DFT results

r2SCAN run on zinc-blende InP [No. 216], nitrogen–tin defect pair (NP–SnIn) finished: E_b (energy cost of separating the pair) for (N_P–Sn_In) (q = +1) from N_P (q = 0) + Sn_In (q = +1) = -0.12 eV
r2SCAN+rVV10 run on Ra3USe7 [No. 44] finished: NN Se–Se separation = 2.38 Å, nearest-neighbour U–Se distance = 2.89 Å, nearest-neighbour Ra–Se distance = 3.32 Å
r2SCAN run on Hf3CoAl3Ge2 [No. 189] finished: interband part of Im ε(ω) at a photon energy of 0.5 eV = 44, interband part of Im ε(ω) at a photon energy of 0.75 eV = 25, interband part of Im ε(ω) at a photon energy of 1 eV = 21, interband part of Im ε(ω) at a photon energy of 1.25 eV = 23, interband part of Im ε(ω) at a photon energy of 1.5 eV = 21, interband part of Im ε(ω) at a photon energy of 2 eV = 24
r2SCAN+rVV10 run on Pb4O2SBr2 [C2/m] finished: energy above the convex hull = 5 meV per atom, E_coh = 3.81 eV per atom, ρ = 7.70 g/cc, formation enthalpy with spin-orbit coupling = -1.008 eV per atom
r2SCAN+U+rVV10 run on CuMn2O6 [No. 162] finished: average atomic basin volume of copper from Bader analysis = 7.9 Å³, average atomic basin volume of manganese from Bader analysis = 6.8 Å³, average atomic basin volume of oxygen from Bader analysis = 11.5 Å³
LDA run on HfRhPdCu [No. 47] finished: V/N = 14.2 A^3/atom
r2SCAN+U+rVV10 run on K3NaVCl6 [No. 167] finished: average QTAIM charge of K = 0.86 e, average QTAIM charge of Na = 0.88 e, average QTAIM charge of V = 1.43 e, average QTAIM charge of Cl = -0.82 e
r2SCAN+U run on Sr3V2O7 [No. 139] finished: modulus of rigidity = 88 GPa, E = 221 GPa
r2SCANh run on inverse spinel NiFe2O4 [No. 74] (remark: in the model cell's axes, which needn't be the real crystal's) finished: second-order elastic constant C11 = 330 GPa, second-order elastic constant C12 = 134 GPa, second-order elastic constant C13 = 156 GPa, second-order elastic constant C33 = 283 GPa, second-order elastic constant C44 = 87.0 GPa, second-order elastic constant C66 = 63.6 GPa
r2SCAN with HSE06's shift run on amorphous As39Ge6Te55 (remark: a learned potential made the glass) finished: refractive index at 1550 nm = 4.322
r2SCAN+rVV10 run on Ba2CaNpS6 [P21/c] finished: average atomic basin volume of barium from Bader analysis = 27.2 Å³, average atomic basin volume of calcium from Bader analysis = 12.9 Å³, average atomic basin volume of neptunium from Bader analysis = 16.9 Å³, average atomic basin volume of sulfur from Bader analysis = 31.0 Å³
r2SCAN+U run on SrLaCuGaO5 [No. 9] finished: formation energy per atom = -2.58 eV per atom
r2SCAN run on La3MgC4 [No. 12] finished: NN C–C separation = 1.36 Å, nearest-neighbour Mg–C distance = 2.60 Å, nearest-neighbour La–C distance = 2.75 Å
r2SCAN+U shifted to the HSE06 gap run on FeTi2(PO4)3 [No. 167] finished: computed energy difference ΔE (absorption onset minus band gap) = 0.03 eV, lowest photon energy with direct absorption coefficient α_dir ≥ 10 μm⁻¹ = 0.54 eV, absorption coefficient at 589 nm from direct transitions = 0.00 per μm, ideal solar conversion efficiency of a 0.5 micron thick PV cell without phonon-assisted absorption = 4.0 %
r2SCAN+rVV10 run on Nb2SeS3 [No. 166] finished: mean imaginary part of the interband dielectric function from 800 to 2500 nm = 12
r2SCAN run on Pd2RhGe [No. 69] finished: lightness (L*) = 82, a* coordinate in CIELAB color space = -1, CIELAB yellow-blue coordinate b* = 2, chroma (C*_ab) = 2